formula  symmetry  theory  remark  result
amorphous Ge21S79  -  r2SCAN+rVV10  a learned potential made the glass; its conductivities tend to be high  κ_min (Cahill-Pohl, 300 K) 0.30 W m⁻¹ K⁻¹; Cahill-Pohl lower limit to the thermal conductivity at high T 0.30 W m⁻¹ K⁻¹; speed of sound (longitudinal) 2.45 km s⁻¹; shear wave velocity 1.27 km s⁻¹
B2 Ca1 O6 Pd1  R-3, No. 148  r2SCAN  -  unsigned quadrupole coupling constant (QCC) of B 2.67 MHz; highest NQR transition frequency for B 1.34 MHz; EFG V_zz (O) 10.6 ×10²¹ V/m²; oxygen electric field gradient (EFG) asymmetry parameter 0.72; unsigned quadrupole coupling constant (QCC) of O 6.59 MHz; highest NQR transition frequency for O 1.82 MHz